DFT results

According to r²SCAN+rVV10, SrCu [P6_3/mmc] has a K0 of 26 GPa.

According to GGA-PBEsol, Ta3Mo2 [I4/mmm] has a ρ0 × λ (∥ c) of 9.113 10⁻¹⁶ Ω m².

According to r²SCAN, MnFe6Ga6 [Immm] has a number of 4p electrons per gallium atom in filled states of 2.4 and an EF-referenced center of mass of the occupied Ga 4p partial DOS of -3.65 eV.

At the r²SCAN level, CaCu6Sb4 [P-6] shows a DOS at EF with SOC of 0.37 per eV per atom.

According to r²SCAN, YRh12B6 [R-3m] has an enthalpy of formation of -0.4 eV per atom.

According to r²SCAN+rVV10, zirconium silicon telluride (ZrSiTe) [P4/nmm] has an orbital-resolved DOS at EF for Zr 4d (eV⁻¹ per Zr atom) of 0.35, an orbital-resolved DOS at EF for Si 3p (eV⁻¹ per Si atom) of 0.12, an orbital-resolved DOS at EF for Te 5s (eV⁻¹ per Te atom) of 0.006 and an orbital-resolved DOS at EF for Te 5p (eV⁻¹ per Te atom) of 0.10.

At the HSE level, Al3PSb2 [P3m1] shows a calculated bandgap of 1.0 eV.

At the r²SCAN level, a (10-10)-oriented surface of β-NaCaAlF6 (outermost layer F, subsurface F, F and Na, from the bulk band edges) shows a surface electron affinity of 1.8 eV.

According to r²SCAN, Hf2CuSi2 [C2/m] has an orbital-resolved DOS at EF for Hf 5d (eV⁻¹ per Hf atom) of 0.63, an orbital-resolved DOS at EF for Cu 3d (eV⁻¹ per Cu atom) of 0.10 and an orbital-resolved DOS at EF for Si 3p (eV⁻¹ per Si atom) of 0.13.

At the r²SCAN level, a (105)-oriented surface of Ba4Bi3O10 [I4/mmm] (outermost layer a half-occupied layer of Ba2O, subsurface O) shows a half the trace of the surface stress tensor (tensile positive) of 0.9 N/m.

At the r²SCAN level, sodium phosphanide (NaPH2) [C2/c] shows an enthalpy of formation of -0.3 eV per atom.

At the HSE level, the boron–boron complex (B_N–B_N) in h-boron nitride [P6_3/mmc] shows an E_bind (B_N^{×} + B_N^{×} -> (B_N–B_N)^{×}, positive if bound) of 3.16 eV, an E_bind (B_N′ + B_N^{×} -> (B_N–B_N)′, positive if bound) of 2.66 eV and an E_bind (B_N′ + B_N′ -> (B_N–B_N)′′, positive if bound) of 1.07 eV.